Simulation summary

CuGa4AlTe8 [P-42m]; r2SCAN+rVV10; B/G ratio 1.71; longitudinal wave speed c_L 3.54 km s⁻¹; shear-wave speed c_s 2.03 km s⁻¹; average sound velocity 2.26 km s⁻¹; Debye temperature 217 K; minimal lattice thermal conductivity (k_min) 0.44 W/mK
Cu₄Mg₈La [I4/mmm]; r2SCAN meta-GGA; number of electrons outside the atoms per formula unit 0.53